Simulation summary

Bi2CuInO6 in P2/m
functional: r²SCAN+rVV10
net magnetic moment: 0.00 μB/formula unit

Ag2Ir2O5 in P2/m
functional: DFT-r2SCAN
remark: the magnetic order is undecided
magnetic moment: 0.11 μB/formula unit

Cs2PdI2Cl4 in I4/mmm
functional: DFT-HSE06
total spin moment per formula unit: 0.00 μB

RbNaIn2Te4 in R-3m
functional: r²SCAN+rVV10
magnetic moment: 0.00 μB/formula unit

Heusler Ru2MnSi in Fm-3m
functional: DFT-PBE
magnetic moment per formula unit: 0.00 μB

TlLuSe2 in R-3m
functional: r²SCAN+rVV10
net magnetic moment: 0.00 μB per formula unit

Sc12Cu5Sn in Immm
functional: DFT-r2SCAN
total magnetic moment per formula unit: 0.60 μB

Sr2Co2O5 in Pmc21
functional: DFT-HSE06
magnetic moment: 0.00 μB/formula unit

ScCr2Si3 in I4/mmm
functional: DFT-PBE
remark: another spin order may be lower
total spin moment per formula unit: 0.83 μB

η2-CuAl
functional: DFT-r2SCAN
total spin moment: 0.00 μB/formula unit

TaV2C in P63/mmc
functional: DFT-r2SCAN
magnetic moment per formula unit: 0.00 μB

Ba2Cd2SbAs2 in C2/m
functional: r²SCAN+rVV10
magnetic moment: 0.00 μB per formula unit